Simulation summary

With r²SCAN, we obtain for Se at the O position (SeO) (next to 1 Mg and 3 Ti) in karrooite (magnesium dititanate) (1 in 30) an energy of substitution of 6.1 eV.
With HSE06, we obtain for Ag substituting for Ge in Ge2N2O (Cm) (1 in 12) an energy of substitution of 8.2 eV.
Calculations on P substituting for Te (next to 3 Mn and 1 Pd) in MnPdTe2 (R3m) (1 in 14) with rVV10 yield an energy of substitution of 0.3 eV.
With PBEsol, we obtain for Ta at the Y position (TaY) in La1 Pd6 Y1 (P4/mmm, no. 123) (1 in 4) (remark: doubtful) an energy of substitution of 1.1 eV.
Calculations on Li at the Na position (LiNa) in double perovskite NaLa₂RuO₆ (1 in 4) with r²SCAN+D3(BJ)-ATM (remark: not the ground state) yield an energy of substitution of -0.5 eV.
With MACE-MPA-0 (machine-learned potential), we obtain for Sb at the Te position (SbTe) (site 1 of 3) in S4 Te3 Zn7 (R3m, no. 160) (1 in 9) an energy of substitution of 1.3 eV.
With PBEsol, we obtain for Co substituting for Fe in calcite-type FeBO3 (R-3c) (1 in 8) (remark: doubtful) an energy of substitution of 0.7 eV.
Calculations on Nb at the In position (NbIn) in B2 PdIn (1 in 16) with PET-MAD-S 1.6 (machine-learned potential) yield an energy of substitution of 1.0 eV.